1. BaThN2 (R-3m): r2SCAN meta-GGA volume 20 Å³/atom
2. SnSb$_2$Te$_4$ (R-3m), under biaxial strain of -1.2% in the (0001) plane: rVV10 lowest optical phonon at the zone centre (negative if imaginary) 33.01 cm⁻¹
3. ZrNiRhIr (Pmmm): r2SCAN meta-GGA unscreened plasma energy of free electrons 5.13 eV, least unscreened plasma energy over polarisations 4.65 eV, lowest plasmon 9.39 eV, sunlight absorbed by an opaque piece 40 %, daylight through a 10 nm film 14 %, width of hyperbolic range 0.00 eV
4. Mn4Pd5 (I4/mmm): r2SCAN meta-GGA (remark: not the ground state) density of states within about 0.2 eV of the Fermi level 0.333 states/eV per atom, spin polarisation near the Fermi level -20.52 %, largest spin moment on one atom 4.226 μB